First-principles data

[r2SCAN+rVV10] tetragonal CMgN2 (I-42d, tetragonal): total moment μ_tot = 0.00 μB per formula unit
[vdW-DF2] tetragonal Au2Ti (I4/mmm, tetragonal) (remark: in its own antiferromagnetic order): magnetic moment per formula unit = 0.00 μB
[DFT (r2SCAN)] orthorhombic Cu3GaZr4 (Pmm2, orthorhombic): net magnetic moment = 0.43 μB/formula unit
[DFT (r2SCAN)] triclinic Al7O48RuW12 (P1, triclinic) (remark: the magnetic order is undecided): total magnetic moment per formula unit = 1.00 μB